Computed values

We ran DFT-HSE06 on AlVO3 (R-3) and found that its calculated smallest direct band-gap energy Eg,dir is 3.20 eV, its volumetric mass density is 4.51 g/cc and its formation energy ΔEcp relative to the most competing phases is 21 meV per atom. When AlPO4 (C2/c) is calculated with DFT-r2SCAN, the calculated smallest direct band-gap energy Eg,dir is 6.53 eV. We ran DFT-HSE06 on Ca2Fe22O33 (P1) and found that its calculated smallest direct band-gap energy Eg,dir is 1.08 eV. When ordered Mg0.5Cd0.5P2 (F222) is calculated with DFT-r2SCAN, the calculated smallest direct band-gap energy Eg,dir is 1.74 eV.